Calculated properties

r2SCAN+U gives Ba1 Cr2 La2 O7 (I4/mmm, #139) a net magnetic moment of 0.00 μB per atom.
r2SCAN meta-GGA predicts that the (110) Ag1 Mg1 Pd1 Zr1 surface (F-43m, #216) (thickness t = 9.3 Å) has a work function of 3.84 eV.
HSE06 + SOC gives Rb4OBr2 (I4/mmm) a undoped Seebeck coefficient (900 K) of -477 μV/K.
PBEsol+DMFT gives Hf substituting for Ti in TiPtCu4 (F-43m) (1 in 4) a largest lasting moment of a d shell in the paramagnet of 0.101 μB and a largest instantaneous moment of a d shell of 1.647 μB.
HSE06 hybrid DFT predicts that indium on the nitrogen site in C3 In2 N6 (R-3c, #167) has a transition level above valence band (+4/+2) of 1.28 eV and a transition level below conduction band (+4/+2) of 2.09 eV.
r2SCAN meta-GGA predicts that Ni1 Pt2 Y2 (Immm, #71) has a resistivity times mean free path along worst axis of 18.1 ×10⁻¹⁶ Ω m² and a spin polarisation of current of 14 %.
r2SCAN+U gives Fe1 Mg7 O16 Si4 (P-1, #2) (at a temperature of 600 K) a median speed (heat carriers along the worst direction) of 3.0 km/s and a median lifetime (heat carriers along the worst direction) of 3.2 ps.
r2SCAN meta-GGA gives the (001) Cr3 Ga1 N1 surface (P-4m2, #115) a surface energy of 1.56 J/m².
r2SCAN+rVV10 predicts that Fm-3m CsF(110) on P42/mnm TiO2(110), fit 2 has a work of separation of 0.586 J/m², a shortest distance across of 1.85 Å and an interface dipole of -2.30 eV.
r2SCAN+D4 predicts that (BF3)(SOF2)(CF4)2 (P1) has a volume of 14.2 Å³ per atom.
r2SCAN meta-GGA predicts that silver perrhenate (Pmn2<sub>1</sub>, #31) has a formation energy of -1.38 eV per atom. Measurements on AgReO4 (I41/a) find a formation enthalpy of -176 kcal/mol (298 K).
DFT (PBEsol) predicts that Rh4Ni5 (I4/mmm) has a theoretical band gap of 0.00 eV.
r2SCAN+rVV10 gives a-C<sub>14</sub>Si<sub>86</sub> (mass density 2.431 g cm⁻³) (remark: a learned potential made the glass; this method failed its lab check; its conductivities tend to be low) a Allen-Feldman thermal conductivity at 300 K of 0.726 W/(m K) and a thermal diffusivity at 300 K of 0.405 mm²/s.
PET-OMat-S (machine-learned potential) predicts that Bi1 Ca1 Se3 (C2/m, #12) (keeping the BaBiSe<sub>3</sub> lattice) (remark: without LO-TO splitting) has a highest zone-center phonon frequency of 201 cm⁻¹.
r2SCAN+rVV10 gives SiO<sub>2</sub>(100) [I-42d] on top of AlAs(110) a shortest distance across of 1.73 Å.
DFT-LDA gives Cs2CaCd2S4 (C2/m) a formation energy of -1.47 eV per atom.